Calculated properties

ScHfN2 (I41/amd)
functional: r2SCAN
B0: 249 GPa

BaCdScF7 (Cmcm)
functional: r2SCAN
5p-projected electron count per Ba site in the occupied bands: 6.0
band center ε_5p − E_VBM of occupied Ba states: -8.60 eV
4d-projected electron count per Cd site in the occupied bands: 10
band center ε_4d − E_VBM of occupied Cd states: -4.80 eV
3d-projected electron count per Sc site in the occupied bands: 1.0
band center ε_3d − E_VBM of occupied Sc states: -2.33 eV